First-principles data

We ran r2SCAN+rVV10 on Sc4SeS3Cl4 in Fmm2, orthorhombic and found that its energy of mixing ΔE_mix (reference states: ScSCl and ScSeCl, both in space group Pmmn) is 3.796 meV/atom.